Calculated properties

| Formula | Space group | System | Method | Remark | Result | observed |
|---|---|---|---|---|---|---|
| KF·2H2O | Pmc21 | interstitial F, in the growth that favours it most | r2SCAN+rVV10 with HSE06 band edges | - | formation energy with Fermi level at valence band top (charge +1) 1.41 eV; formation energy with Fermi level at valence band top (charge 0) 2.59 eV; formation energy with Fermi level at valence band top (charge -1) 4.78 eV | - |
| Cu3Pt2Co2 | C2/m | biaxial ε_∥ = +1.5%, (001) plane | DFT-PBEsol | - | net moment 0.55 μB/atom | - |
| Be4HgSe2Te3 | R3m | - | DFT-HSE06 | - | volume 22.5 Å³/atom | - |
| IrNi7Co4 | P-1 | - | r2SCAN+SOC | - | spin magnetisation 1.17 T | - |
| Al3InAs4 | Pmm2 | - | DFT-HSE06 | - | calculated band gap 2.02 eV | - |
| MgSc3O | Pm-3m | - | revTPSS | - | density of states within about 0.2 eV of the Fermi level 0.537 states/eV per atom | - |
| Y6RhO12 | R-3 | - | DFT-r2SCAN | - | energy above hull 30 meV/atom; cohesive energy 6.57 eV/atom; density 5.39 g/cm³ | - |
| Zn2NiMgLa | Imm2 | - | DFT-r2SCAN | - | unscreened plasma energy of free electrons 5.17 eV; least unscreened plasma energy over polarisations 4.70 eV; lowest plasmon 12.23 eV; plasmonic quality −ε1/ε2 at 633 nm 0.30; sunlight absorbed by an opaque piece 32 %; daylight through a 10 nm film 24 % | - |
| VGdO3 | P-1 | - | r2SCAN+U | - | mean Bader basin volume (Gd) 14.6 Å³; mean Bader basin volume (V) 8.3 Å³; mean Bader basin volume (O) 13.3 Å³ | - |
| Ga (010)/ZrNCl monolayer | - | - | r2SCAN+rVV10 with HSE06 band edges | this method failed a lab check: a barrier's change between two contacts, against spectra | electron barrier 0.236 eV; hole barrier 2.645 eV | - |
| Pt3PdNi2 | P4/mmm | - | DFT-r2SCAN | - | quadrupole coupling size (Pd) 4.15 MHz; highest NQR line (Pd) 1.24 MHz | - |
| ZrBiAgS4 | Imma | - | DFT-r2SCAN | - | nearest neighbours (Ag–S) 2.56 Å; nearest neighbours (Zr–S) 2.56 Å; nearest neighbours (Bi–S) 2.78 Å | - |
| Sn2IrMg8 | Immm | - | DFT-r2SCAN | - | states at the Fermi level per eV per atom of its element (Ir 5d) 0.17; states at the Fermi level per eV per atom of its element (Sn 5s) 0.035; states at the Fermi level per eV per atom of its element (Sn 5p) 0.46 | - |
| Mg2Y on ZnTe (001) | - | - | DFT-r2SCAN | - | interface energy -0.92 J/m² | - |
| ScMnTlSe3 | Cmcm | - | r2SCAN+rVV10 | - | hole mass (along b) 0.74 m_e; hole mass (along a) 1.1 m_e; hole mass (along c) 1.5 m_e | - |
| Zn2Pt | Cmcm | - | DFT-r2SCAN | - | reflectance (450 nm) 53 %; reflectance (550 nm) 60 %; reflectance (633 nm) 64 %; reflectance (650 nm) 64 % | - |
| Rh4Y5Ge10 | P4/mbm | - | DFT-r2SCAN | - | bulk modulus 116 GPa | - |
| Nb3Hf5Sc2C10 | C2/m | - | DFT-r2SCAN | - | energy of formation -0.91 eV/atom | - |
| CaPdIn | Pnma | - | DFT-r2SCAN | - | electron phonon coupling lambda 0.30; three lowest branches share of lambda 24 %; superconducting temperature 0.00 K; superconducting temperature anisotropic 0.00 K; Sommerfeld coefficient with phonon enhancement 4.0 mJ/(K² mol of formula units); states of both spins at Fermi level 0.44 per eV per atom | - |
| (101) Sn4NiPd surface | P4/mmm | 11.0 Å thin film | HISS | - | density of states within about 0.2 eV of the Fermi level 0.406 states/eV per atom | - |
| RuLuSr2O6 double perovskite | - | - | DFT-r2SCAN | - | highest phonon frequency 765 cm-1; mean phonon frequency 305 cm-1; Debye temperature of the mean phonon frequency 585 K; widest phonon gap 103 cm-1; zero point energy 56.7 meV/atom; isochoric specific heat at 298 K 0.370 J/(g K) | - |
| InAgCs2Cl6 double perovskite | Fm-3m | conduction-band electrons | HSE06+SOC | - | Seebeck coefficient at 300 K (doping 1e+18 per cm³) -337 μV/K; Seebeck coefficient at 300 K (doping 1e+19 per cm³) -154 μV/K; Seebeck coefficient at 300 K (doping 1e+20 per cm³) -42 μV/K | - |
| Ba2Cd2Sb3 | C2/m | - | r2SCAN+rVV10 | - | electron density of states mass 0.51 m_e; effective density of conduction states at 300 K 9.1e+18 per cm³; distance to the next conduction band 0.27 eV; hole mass 0.33 m_e; hole density of states mass 0.81 m_e; effective density of valence states at 300 K 1.8e+19 per cm³ | - |
| wolframite-type MgWO4 | P2/c | - | DFT-r2SCAN | - | energy of formation -2.67 eV/atom | formation enthalpy -345.2 kcal/mol (298 K) |
| Ga6InP3NSb3 | Cm | - | DFT-PBEsol | - | volume 22.4 Å³/atom | - |
| CuNi2Fe2 | C2/m | - | DFT-r2SCAN | - | bulk modulus 186 GPa | - |
| ordered inverse spinel Ga2MgO4 | P4122 | Ga_Mg center, at the allowed chemical potentials that minimize its formation energy | r2SCAN with HSE06 band edges | further charges may be stable | formation energy with Fermi level in mid gap -1.34 eV | - |
| OsTm2B6 | Pbam | - | DFT-r2SCAN | - | interband ε2 (0.5 eV) 16; interband ε2 (0.75 eV) 11; interband ε2 (1 eV) 10; interband ε2 (1.25 eV) 10; interband ε2 (1.5 eV) 12; interband ε2 (2 eV) 14 | - |
| VO5P | C2/m | - | r2SCAN+rVV10 | - | calculated layer band gap 1.98 eV; calculated layer least direct gap 2.23 eV | - |
| Zn2ScGa3O8 | R-3m | - | DFT-PBEsol | - | lowest optical phonon at the zone centre (negative if imaginary) 115.0 cm⁻¹ | - |
| Cu8Ge2Si | Immm | - | DFT-r2SCAN | - | volume 12.7 Å³/atom | - |
| amorphous Hf2Si2O5N2 | - | Nb on Hf's site, mean over sites | DFT-r2SCAN | the same calculation in HSE06 failed its lab check in oxides; a learned potential made the glass | transition level above valence band (+1/0) 2.30 eV; transition level above valence band (0/-1) 2.95 eV | - |